Formula & Symmetry & Theory & Volume of the unit cell [Å³] & Number of atoms in the cell \\
\hline
ordered In₀.₂₅Ga₀.₇₅Se & P2₁/m & r²SCAN+D3(BJ) & 412.7 & 16 \\
Rb₂IrInH₆ (rubidium iridium indium hydride) & Fm3̄m & r²SCAN+rVV10 & 578.8 & 40 \\